{"compound": "MgCd4Se3Te2", "space_group": "No. 160", "method": "DFT-HSE06", "calculated lowest direct bandgap [eV]": 1.193, "harmonic average of the effective mass of holes over crystal directions [m_e]": 0.316}
{"compound": "PSF3", "space_group": "No. 31", "system": "under 6 GPa", "method": "DD-r2SCANH", "calculated lowest direct bandgap [eV]": 8.426}
{"compound": "CCl2F2", "space_group": "Fdd2", "method": "HSE06+D3", "calculated lowest direct bandgap [eV]": 7.627}
{"compound": "Al2NP", "space_group": "No. 160", "system": "under 6 GPa", "method": "LC-ωPBE", "remark": "doubtful", "calculated lowest direct bandgap [eV]": 5.324}
{"compound": "BiSe2", "space_group": "P-1", "system": "at 2 GPa", "method": "HSE12+SOC", "calculated lowest direct bandgap [eV]": 0.406, "harmonic average of the effective mass of holes over crystal directions [m_e]": 0.172}
{"compound": "Sr2TlTaO6", "space_group": "No. 12", "method": "TPSSh", "calculated lowest direct bandgap [eV]": 3.437}
{"compound": "TeO3", "space_group": "No. 52", "method": "DFT-PBEsol", "calculated lowest direct bandgap [eV]": 1.422}
{"compound": "Ga5P4As", "space_group": "No. 160", "system": "lattice fixed to that of Ga5P4Sb", "method": "DFT-HSE06", "calculated lowest direct bandgap [eV]": 1.784, "measured": "GaP0.8As0.2 (alloy, F-43m): smallest direct gap = 2.44 eV (polycrystal, 1e+17 carriers per cm³, 300 K, electroreflectance)"}
{"compound": "HfTi4S10", "space_group": "P-3m1", "method": "HSE06+D3(BJ)", "calculated lowest direct bandgap [eV]": 1.278}
{"compound": "BaAg2GeSSe3", "space_group": "No. 1", "method": "GW (G0W0@r2SCAN)", "calculated lowest direct bandgap [eV]": 1.587}
{"compound": "InGaSSe", "system": "sheet, +1.5% biaxial strain in its plane", "method": "DFT-PBEsol", "calculated lowest direct bandgap [eV]": 2.201}
{"compound": "NbReSe4", "space_group": "No. 6", "method": "r2SCAN+D3(BJ)", "calculated lowest direct bandgap [eV]": 1.256}